First-principles data

## zircon-type samarium chromate(V)
r2SCAN meta-GGA results
bulk modulus: 131 GPa

## hexagonal Zr5NiSn3 (P63/mcm)
r2SCAN meta-GGA results
bulk modulus: 117 GPa

## hexagonal AuRhSe2 (P63/mmc)
DFT (PBEsol) results
bulk modulus: 96 GPa

## rhombohedral Tl2BaO2 (R-3m)
r²SCAN+rVV10 results
bulk modulus: 38 GPa